Computed values

Hf₃PdCoSi₄ [Cm] was studied in PET-OMat-S (machine-learned potential), where its cell volume V equals 283.7 Å³, its number of atoms in the cell equals 18 and its volume per atom equals 15.76 Å³. Within MS-B86bl, Ti₂Ge [I4/mcm] is found to have a cell volume V (Z = 4) of 195.1 Å³ and a volume per atom of 16.26 Å³. Within GGA-PBEsol, PbSnPd₄ [Pmn2₁] is found to have a cell volume V (Z = 2) of 204.1 Å³ and a volume per atom of 17.01 Å³. NaCs₂Br₃ [Immm] was studied in r2SCAN+rVV10, where its cell volume V (Z = 2) equals 488.2 Å³.